Computed values

## ordered Zr0.5Hf0.5NbN2 [P-6m2]
PET-OMAD-S (machine-learned potential) results
unit cell volume: 87.71 Å³
number of atoms in the cell: 8

## PtCuSn6 [R-3]
DFT-HSE06 results
unit cell volume (hexagonal axes, Z = 3): 574.3 Å³

## Y4Pd4AlBi [P4/m]
MACE-MPA-0 (machine-learned potential) results
unit cell volume (Z = 1): 226.1 Å³

## Zr2CSn MAX phase [P6_3/mmc]
MACE-MPA-0 (machine-learned potential) results
unit cell volume: 143.5 Å³
number of formula units Z: 2

## RhCo [P4/mmm]
MACE-MPA-0 (machine-learned potential) results
unit cell volume (Z = 1): 25.69 Å³

## Zn2ScPd2 [C2/m]
r2SCAN+SOC results
unit cell volume (Z = 2): 158.4 Å³

## Sc2PdGe [Fm-3m]
DFT-r2SCAN results
unit cell volume: 292.5 Å³
number of formula units Z: 4

## BaP2 [I4_1/amd]
DFT-HSE06 results
unit cell volume: 297.0 Å³
number of atoms in the cell: 12

## Nb6NiIr [Pm-3]
DFT-r2SCAN results
unit cell volume (8 atoms): 133.5 Å³

## GeSb2Te4 [R-3m]
rVV10 results
unit cell volume (hexagonal axes): 663.9 Å³
number of atoms in the cell: 21
volume per atom: 31.62 Å³

## Au2AgZn [P4/mmm]
MS-B86bl results
unit cell volume: 65.09 Å³
number of atoms in the cell: 4

## ScTiB4 [Pmma]
DFT-PBEsol results
unit cell volume: 108.7 Å³
number of atoms in the cell: 12

## KMnCrCl6 [R3]
DFT-PBE results
unit cell volume (hexagonal axes, Z = 3): 676.1 Å³

## CdIn2S4 [Imma]
DFT-r2SCAN results
unit cell volume (Z = 4): 650.4 Å³

## PtSiO4 [I4_1/a]
DFT-r2SCAN results
unit cell volume (48 atoms): 444.5 Å³
volume per atom: 9.260 Å³

## Y2Cr3FeCo2C2 [Fmmm]
DFT-r2SCAN results
remark: not the ground state; doubtful
unit cell volume (40 atoms): 527.7 Å³